Formula	Symmetry	Functional	Electronic specific heat coefficient γ [mJ/(mol K²)]
Zr3GaC4	Pm-3m	PBEsol with the coupling to phonons	10.20
YScZr2N4	R-3m	PBEsol with the coupling to phonons	6.30